Computed values

compound & space group & method & change of the mean refractive index with pressure [10⁻³ per GPa] & largest stress-optic coefficient [per TPa] & largest acousto-optic figure of merit for longitudinal sound [10⁻¹⁵ s³/kg] & largest Brillouin figure n⁷p²/ρv [10⁻⁹ m² s/kg] \\
\hline
KVCl6 & C2/c & DFT-r2SCAN & 171.82 & 192 & 1155.29 & 9382 \\